First-principles data

| Formula | Space group | Method | Unit-cell volume [Å³] | Number of atoms in the cell | Volume per atom [Å³] |
|---|---|---|---|---|---|
| orthorhombic LiCaAs | #62 | HSE06 | 245.9 | 12 | 20.49 |